Formula	Symmetry	Functional	Remark	Result
TaNO	C2/m	r²SCAN+D3(BJ)	-	cell volume 320.9 Å³; number of formula units Z 8
orthorhombic NbRh<sub>5</sub>	Cmmm	PBEsol	-	cell volume 168.3 Å³; number of atoms in the cell 12
monoclinic CsRbH<sub>4</sub>P<sub>2</sub>O<sub>8</sub>	Pm	MACE-MPA-0 (machine-learned potential)	-	cell volume 237.2 Å³; number of formula units Z 1; volume per atom 14.82 Å³
hexagonal SrHgSi	P6<sub>3</sub>/mmc	SCAN	-	cell volume (Z = 2) 155.5 Å³
SrZrAs2O8	C2/m	r2SCAN	-	cell volume 360.9 Å³; number of atoms in the cell 24
monoclinic BiSb<sub>3</sub>Se<sub>2</sub>Te<sub>4</sub>	Pm	PBE+D3(BJ)	-	cell volume 300.8 Å³; number of formula units Z 1
orthorhombic tellurium(IV) oxide	P2<sub>1</sub>2<sub>1</sub>2<sub>1</sub>	r2SCAN	-	cell volume (Z = 4) 190.1 Å³
rhombohedral NiZrF<sub>6</sub>	R-3	SevenNet-l3i5 (machine-learned potential)	doubtful	cell volume (hexagonal axes, 24 atoms) 401.9 Å³; volume per atom 16.75 Å³
monoclinic ordered Hf<sub>0.5</sub>Zr<sub>0.5</sub>SeTe	P2/m	rVV10	-	cell volume (6 atoms) 173.4 Å³; volume per atom 28.89 Å³
rhombohedral ScGaN<sub>2</sub>	R-3m	PBE	-	cell volume (hexagonal axes) 127.8 Å³; number of formula units Z 3
orthorhombic VTa<sub>2</sub>NbC<sub>4</sub>	Pmmm	SG4	-	cell volume 83.85 Å³; number of atoms in the cell 8
monoclinic YSc<sub>3</sub>Al<sub>4</sub>Sn<sub>4</sub>	Cm	HSE06	-	cell volume (24 atoms) 523.7 Å³; volume per atom 21.82 Å³
Ta3Se	P4/nmm	r²SCAN+rVV10	-	cell volume 149.8 Å³; number of formula units Z 2
cubic Ca<sub>2</sub>Rh<sub>6</sub>B	Fm-3m	PBEsol	-	cell volume 527.6 Å³; number of formula units Z 4; volume per atom 14.66 Å³
tetragonal Ta<sub>5</sub>WMn<sub>4</sub>	P4/mmm	r2SCAN	-	cell volume (Z = 1) 147.2 Å³; volume per atom 14.72 Å³
rhombohedral CuAgIrBr<sub>6</sub>	R3	r²SCAN+D3(BJ)-ATM	-	cell volume (hexagonal axes, 27 atoms) 686.2 Å³
trigonal Fe<sub>3</sub>CoMn<sub>2</sub>	P3m1	PET-OMat-S (machine-learned potential)	-	cell volume (6 atoms) 61.94 Å³
orthorhombic CdZn<sub>4</sub>S<sub>4</sub>Se	Imm2	PBEsol	-	cell volume 416.9 Å³; number of formula units Z 2
monoclinic dichromium pentafluoride	C2/c	r²SCAN+U	-	cell volume 357.6 Å³; number of formula units Z 4
monoclinic Ni<sub>4</sub>Au<sub>2</sub>CuAg<sub>2</sub>	C2/m	r2SCAN	-	cell volume (Z = 2) 246.3 Å³
tetragonal Ag<sub>2</sub>ClF	P4/mmm	SevenNet-l3i5 (machine-learned potential)	-	cell volume 76.31 Å³; number of atoms in the cell 4
TiTa2Ru	I4/mmm	r2SCAN	-	cell volume (16 atoms) 262.0 Å³; volume per atom 16.37 Å³
tetragonal lead sulphate	I4<sub>1</sub>/amd	r2SCAN	-	cell volume (Z = 4) 352.8 Å³
tetragonal KBiPd<sub>2</sub>O<sub>4</sub>	P4/mmm	HSE06	-	cell volume 116.8 Å³; number of atoms in the cell 8; volume per atom 14.60 Å³
rhombohedral In<sub>2</sub>B<sub>3</sub>P<sub>4</sub>As	R3m	PBEsol	-	cell volume (hexagonal axes) 478.6 Å³; number of formula units Z 3
PtAg2H2	Cmcm	r²SCAN+D4	-	cell volume 241.0 Å³; number of atoms in the cell 20
orthorhombic Cs<sub>2</sub>PtSTe	Imm2	PBEsol	-	cell volume 325.1 Å³; number of atoms in the cell 10; volume per atom 32.51 Å³
Sr2Li2CoO2S2	I4/mmm	PBEsol	-	cell volume 277.1 Å³; number of formula units Z 2
tetragonal Ni<sub>2</sub>PtIn	I4/mmm	r2SCAN	-	cell volume (8 atoms) 111.0 Å³
orthorhombic AgCd<sub>2</sub>GaTe<sub>4</sub>	Pmn2<sub>1</sub>	HISS	-	cell volume (Z = 2) 522.0 Å³
trigonal copper aluminum sulfide	P3m1	r²SCAN+rVV10	-	cell volume (4 atoms) 65.00 Å³
trigonal ordered MoVS<sub>0.5</sub>Te<sub>3.5</sub>	P3m1	rev-vdW-DF2	-	cell volume (12 atoms) 290.1 Å³